According to DFT-r2SCAN, Rh₃TaGe₃ in Ia3̄d, No. 230 has a cell volume V of 1781 Å³ and a number of formula units Z of 16.
According to DFT-r2SCAN, Ti3Nb2Co2 in C2/m has a conventional cell volume (Z = 2) of 215.3 Å³ and a volume per atom of 15.38 Å³.
According to DFT-r2SCAN, Na3AgO2 in Ibam has a unit cell volume of 346.6 Å³ and a number of formula units Z of 4.
At the DFT-r2SCAN level, In₂Zr₄CP in P3̄m1, No. 164 shows a unit-cell volume (Z = 1) of 159.0 Å³ and a volume per atom of 19.87 Å³.
According to PET-MAD-S 1.6+D3(BJ) (machine-learned potential), AsSbSe2Te in R3m has a cell volume (hexagonal axes) of 397.5 Å³, a number of formula units Z of 3 and a volume per atom of 26.50 Å³.
According to DFT-r2SCAN, CrCs₃O₈ in I4̄2m, No. 121 has a volume of the conventional unit cell (Z = 2) of 436.9 Å³.
At the DFT-PBEsol level, Ga₂Pt₂Ba in I4/mmm, No. 139 shows a cell volume V of 207.7 Å³ and a number of atoms in the cell of 10.
At the DFT-r2SCAN level, SnNa₂S₃ in Cc, No. 9 shows a volume of the unit cell (Z = 4) of 596.6 Å³.
At the DFT-r2SCAN level, Zn₂Ag₇Sr₃ in R3̄m, No. 166 shows a cell volume (hexagonal axes, 36 atoms) of 796.0 Å³.
At the PET-OMat (a learned potential that was trained on PBE), at its own relaxed structure and not DFT's level, K₂SiO₃ in P2₁/c, No. 14 shows a volume of the unit cell (Z = 12) of 1282 Å³.
According to r²SCAN+U, FeMn₂SbO₆ in R3, No. 146 has a unit cell volume (hexagonal axes) of 342.3 Å³ and a number of formula units Z of 3.
According to PET-OMat-S (machine-learned potential), TiZrC₂ in P3̄m1, No. 164 has a volume of the unit cell of 139.8 Å³, a number of formula units Z of 3 and a volume per atom of 11.65 Å³.